Computed values

rhombohedral lutetium oxide Lu2O3 (R-3c)
functional: MACE-MPA-0 (machine-learned potential)
unit cell volume (hexagonal axes): 407.5 Å³
number of formula units Z: 6